First-principles data

At the r2SCAN+rVV10 level, Ca1 Rh1 Sr3 (C2221) shows a Sr 4d contribution to N(E_F) in states per eV per Sr atom of 0.64, a Ca 3d contribution to N(E_F) in states per eV per Ca atom of 0.36 and a Rh 4d contribution to N(E_F) in states per eV per Rh atom of 0.11. According to r²SCAN, Co2 La1 N1 P1 (Cmcm) has a La 5d contribution to N(E_F) in states per eV per La atom of 0.15, a La 4f contribution to N(E_F) in states per eV per La atom of 0.096, a Co 3d contribution to N(E_F) in states per eV per Co atom of 1.03, a P 3p contribution to N(E_F) in states per eV per P atom of 0.20 and a N 2p contribution to N(E_F) in states per eV per N atom of 0.31. According to r²SCAN, B6 Gd2 Re3 (C2/c) has a Gd 5d contribution to N(E_F) in states per eV per Gd atom of 0.31, a Gd 4f contribution to N(E_F) in states per eV per Gd atom of 0.054, a Re 5d contribution to N(E_F) in states per eV per Re atom of 0.79 and a B 2p contribution to N(E_F) in states per eV per B atom of 0.12. According to r²SCAN, Mg1 Pt1 Zn1 (Cmcm) has a Pt 5d contribution to N(E_F) in states per eV per Pt atom of 0.17 and a Zn 3d contribution to N(E_F) in states per eV per Zn atom of 0.010. According to r²SCAN, Cr1 Nb4 Ru3 (P4/mmm) has a Nb 4d contribution to N(E_F) in states per eV per Nb atom of 0.82, a Cr 3d contribution to N(E_F) in states per eV per Cr atom of 0.37 and a Ru 4d contribution to N(E_F) in states per eV per Ru atom of 0.79. At the r²SCAN level, Al1 Sc1 Zn1 (P-6m2) shows a Sc 3d contribution to N(E_F) in states per eV per Sc atom of 1.28, a Zn 3d contribution to N(E_F) in states per eV per Zn atom of 0.018 and an Al 3p contribution to N(E_F) in states per eV per Al atom of 0.24. At the r²SCAN level, La3MgGa2 (P4/mmm) shows a La 5d contribution to N(E_F) in states per eV per La atom of 0.70, a La 4f contribution to N(E_F) in states per eV per La atom of 0.11, a Ga 4s contribution to N(E_F) in states per eV per Ga atom of 0.037 and a Ga 4p contribution to N(E_F) in states per eV per Ga atom of 0.39. At the r²SCAN level, Co2 Sn7 Sr3 (Cmmm) shows a Sr 4d contribution to N(E_F) in states per eV per Sr atom of 0.29, a Co 3d contribution to N(E_F) in states per eV per Co atom of 1.04, a Sn 5s contribution to N(E_F) in states per eV per Sn atom of 0.072 and a Sn 5p contribution to N(E_F) in states per eV per Sn atom of 0.39. According to r²SCAN, Zr6Zn23As (Fm-3m) has a Zr 4d contribution to N(E_F) in states per eV per Zr atom of 1.06, a Zn 3d contribution to N(E_F) in states per eV per Zn atom of 0.012, an As 4s contribution to N(E_F) in states per eV per As atom of 0.038 and an As 4p contribution to N(E_F) in states per eV per As atom of 0.050. At the r²SCAN level, Ag1 Pd5 S1 (P4/mmm) shows a Pd 4d contribution to N(E_F) in states per eV per Pd atom of 0.34, an Ag 4d contribution to N(E_F) in states per eV per Ag atom of 0.14 and a S 3p contribution to N(E_F) in states per eV per S atom of 0.48. At the r²SCAN level, Ag4 Mg1 Zn4 (I4/mmm) shows an Ag 4d contribution to N(E_F) in states per eV per Ag atom of 0.028 and a Zn 3d contribution to N(E_F) in states per eV per Zn atom of 0.005. According to r²SCAN, Ag1 S6 Ti3 (P-31c) has an Ag 4d contribution to N(E_F) in states per eV per Ag atom of 0.067, a Ti 3d contribution to N(E_F) in states per eV per Ti atom of 1.06 and a S 3p contribution to N(E_F) in states per eV per S atom of 0.11. At the r²SCAN level, Au7 Sc1 Zn5 (Imm2) shows a Sc 3d contribution to N(E_F) in states per eV per Sc atom of 1.06, an Au 5d contribution to N(E_F) in states per eV per Au atom of 0.069 and a Zn 3d contribution to N(E_F) in states per eV per Zn atom of 0.007. According to r²SCAN, Ca2 Rh1 (Fm-3m) has a Ca 3d contribution to N(E_F) in states per eV per Ca atom of 0.56 and a Rh 4d contribution to N(E_F) in states per eV per Rh atom of 0.34. According to r²SCAN, Nb2Fe3Rh (P63/mmc) has a Nb 4d contribution to N(E_F) in states per eV per Nb atom of 1.42, a Fe 3d contribution to N(E_F) in states per eV per Fe atom of 0.63 and a Rh 4d contribution to N(E_F) in states per eV per Rh atom of 0.71. According to r²SCAN, Hf3Mn2Co (Pmmm) has a Hf 5d contribution to N(E_F) in states per eV per Hf atom of 0.46, a Mn 3d contribution to N(E_F) in states per eV per Mn atom of 0.64 and a Co 3d contribution to N(E_F) in states per eV per Co atom of 0.29. At the r²SCAN level, Ni5 Sn1 Zn2 (I4/mmm) shows a Ni 3d contribution to N(E_F) in states per eV per Ni atom of 0.53, a Zn 3d contribution to N(E_F) in states per eV per Zn atom of 0.013, a Sn 5s contribution to N(E_F) in states per eV per Sn atom of 0.053 and a Sn 5p contribution to N(E_F) in states per eV per Sn atom of 0.28. According to r²SCAN, Ag2 Al2 Sr1 (P4/nmm) has a Sr 4d contribution to N(E_F) in states per eV per Sr atom of 0.58, an Ag 4d contribution to N(E_F) in states per eV per Ag atom of 0.064 and an Al 3p contribution to N(E_F) in states per eV per Al atom of 0.63. According to r2SCAN+rVV10, Nb5 S2 (I4/mmm) has a Nb 4d contribution to N(E_F) in states per eV per Nb atom of 0.78 and a S 3p contribution to N(E_F) in states per eV per S atom of 0.16. According to r²SCAN, Y2AgAu3Al4 (P-4m2) has an Y 4d contribution to N(E_F) in states per eV per Y atom of 0.82, an Ag 4d contribution to N(E_F) in states per eV per Ag atom of 0.072, an Au 5d contribution to N(E_F) in states per eV per Au atom of 0.088 and an Al 3p contribution to N(E_F) in states per eV per Al atom of 0.38. According to r²SCAN, Al1 Pt2 Sr1 (Pnma) has a Sr 4d contribution to N(E_F) in states per eV per Sr atom of 0.20, a Pt 5d contribution to N(E_F) in states per eV per Pt atom of 0.17 and an Al 3p contribution to N(E_F) in states per eV per Al atom of 0.33. At the r²SCAN level, Ca4 La1 Pd2 (P21/m) shows a Ca 3d contribution to N(E_F) in states per eV per Ca atom of 0.56, a La 5d contribution to N(E_F) in states per eV per La atom of 1.65, a La 4f contribution to N(E_F) in states per eV per La atom of 0.12 and a Pd 4d contribution to N(E_F) in states per eV per Pd atom of 0.12. At the r²SCAN level, As1 C2 V4 Zn1 (P-6m2) shows a V 3d contribution to N(E_F) in states per eV per V atom of 0.90, a Zn 3d contribution to N(E_F) in states per eV per Zn atom of 0.018, a C 2p contribution to N(E_F) in states per eV per C atom of 0.041, an As 4s contribution to N(E_F) in states per eV per As atom of 0.011 and an As 4p contribution to N(E_F) in states per eV per As atom of 0.089. At the r2SCAN+rVV10 level, Ta1 Te4 Ti1 (C2/m) shows a Ti 3d contribution to N(E_F) in states per eV per Ti atom of 1.25, a Ta 5d contribution to N(E_F) in states per eV per Ta atom of 1.09, a Te 5s contribution to N(E_F) in states per eV per Te atom of 0.009 and a Te 5p contribution to N(E_F) in states per eV per Te atom of 0.18. At the r²SCAN level, Al3 Mn1 Sc2 (P63/mmc) shows a Sc 3d contribution to N(E_F) in states per eV per Sc atom of 0.81, a Mn 3d contribution to N(E_F) in states per eV per Mn atom of 0.72 and an Al 3p contribution to N(E_F) in states per eV per Al atom of 0.18. According to r²SCAN, Au1 Ga2 Pt1 Sr1 (P4/nmm) has a Sr 4d contribution to N(E_F) in states per eV per Sr atom of 0.50, a Pt 5d contribution to N(E_F) in states per eV per Pt atom of 0.23, an Au 5d contribution to N(E_F) in states per eV per Au atom of 0.10, a Ga 4s contribution to N(E_F) in states per eV per Ga atom of 0.057 and a Ga 4p contribution to N(E_F) in states per eV per Ga atom of 0.54. At the r²SCAN level, Mo4 V1 W8 (R-3m) shows a V 3d contribution to N(E_F) in states per eV per V atom of 0.54, a W 5d contribution to N(E_F) in states per eV per W atom of 0.29 and a Mo 4d contribution to N(E_F) in states per eV per Mo atom of 0.33. According to r2SCAN+rVV10, Ba2 Bi5 Zn1 (I4mm) has a Ba 5d contribution to N(E_F) in states per eV per Ba atom of 0.28, a Zn 3d contribution to N(E_F) in states per eV per Zn atom of 0.008, a Bi 6s contribution to N(E_F) in states per eV per Bi atom of 0.029 and a Bi 6p contribution to N(E_F) in states per eV per Bi atom of 0.49. At the r²SCAN level, Cu9 Mg3 Y2 (C222) shows an Y 4d contribution to N(E_F) in states per eV per Y atom of 1.08 and a Cu 3d contribution to N(E_F) in states per eV per Cu atom of 0.083. At the r2SCAN+rVV10 level, Ca2 N1 Sr1 (R-3m) shows a Sr 4d contribution to N(E_F) in states per eV per Sr atom of 1.48, a Ca 3d contribution to N(E_F) in states per eV per Ca atom of 0.15 and a N 2p contribution to N(E_F) in states per eV per N atom of 0.10. At the r²SCAN level, Ni1 Rh5 Sc6 (Immm) shows a Sc 3d contribution to N(E_F) in states per eV per Sc atom of 0.35, a Ni 3d contribution to N(E_F) in states per eV per Ni atom of 0.78 and a Rh 4d contribution to N(E_F) in states per eV per Rh atom of 0.35. According to r²SCAN, Ag4 Cu1 In1 (P4/mmm) has a Cu 3d contribution to N(E_F) in states per eV per Cu atom of 0.091, an Ag 4d contribution to N(E_F) in states per eV per Ag atom of 0.048, an In 5s contribution to N(E_F) in states per eV per In atom of 0.11 and an In 5p contribution to N(E_F) in states per eV per In atom of 0.39.